Calculated properties

When Cr(110) on Al2O3(100) (β-gallia structure) is calculated with r²SCAN+rVV10 (remark: this method failed a lab check: a work of adhesion's change between two substrates), the interfacial cleavage energy is 0.800 J/m2, the adhesion energy W_ad (capped at twice the metal's surface energy) is 0.797 J/m2 and the equilibrium wetting angle θ_eq is 138 degrees. Experimentally, Cr on Al2O3 has a work of adhesion of 2.02 J/m² (single crystal, (0001) face, liquid metal).
We ran r²SCAN+rVV10 on hexagonal hafnium (10-10) deposited on orthorhombic nickel monosilicide (001), lattice match 3 and found that its work of separation (WoS) is 5.68 J/m2, its minimum distance across the interface d_min is 2.67 Å and its contact potential across the interface is -0.515 eV.